DFT results

According to DFT (r2SCAN), Te_Si substitutional impurity at the NiSi(100)∥Si(111) interface (impurity sheet density 1.3×10¹⁴ cm⁻²) (remark: an idealized interface; this method failed its lab check) has an electron barrier of 0.29 eV and a hole barrier of 0.48 eV.
At the r2SCAN with hybrid band edges level, an a-Zr0.8La0.2O1.9 gate dielectric on 4H-SiC (remark: a learned potential made the glass; this method failed a lab check: barrier for electrons) shows an electron barrier of 0.40 eV.
According to r2SCAN+rVV10 with HSE06 band edges, Rh(111) on Ta2O5(100) (B-type pentoxide structure) has an electron barrier of 1.15 eV.
According to r2SCAN with HSE06 band edges, Ti on AlN(0001) (remark: this method failed its lab check) has an electron barrier of 2.84 eV and a hole barrier of 2.77 eV.